Simulation summary

crystal & space group & theory & result \\
\hline
RuNb2O6 & Pbcn & r2SCAN+U & volume of the conventional unit cell 408.6 Å³; number of atoms in the cell 36; volume per atom 11.35 Å³ \\
Ca3MgZn3 & P21/m & DFT-r2SCAN & unit cell volume 381.2 Å³; number of atoms in the cell 14 \\
zinc-blende ZnTe & - & OFR2 & volume of the unit cell (8 atoms) 222.0 Å³ \\
Ac2CrMoO6 & P21/m & r2SCAN+U & unit-cell volume 264.0 Å³; number of formula units Z 2 \\
NaSbTeO6 & P42nm & r2SCAN+rVV10 & unit cell volume 207.9 Å³; number of formula units Z 2 \\
Cs2SiH6 & Fm-3m & DFT-HSE06 & conventional cell volume 622.2 Å³; number of formula units Z 4; volume per atom 17.28 Å³ \\
SrZrPd2 & P4/mmm & PET-OMat-S (machine-learned potential) & unit cell volume (Z = 1) 90.25 Å³; volume per atom 22.56 Å³ \\
SrAg2Pb2 & P4/nmm & DFT-r2SCAN & conventional cell volume (10 atoms) 276.3 Å³ \\